First-principles data

| Formula | Space group | System | Functional | Remark | Refractive index n | n_max − n_min | experiment |
|---|---|---|---|---|---|---|---|
| Bi2ZnB2O7 | No. 32 | r2SCAN+rVV10 optimized structure | r²SCAN | of the electrons alone, at long wavelengths | 2.07 | 0.0674 | - |
| PbNb2O6 | No. 60 | - | HSE06, of the electrons alone, at long wavelengths | - | 2.215 | 0.153 | PbNb2O6 (changbaiite (trigonal), R3m): refractive index = 2.476 (at 589 nm, in the basal plane) |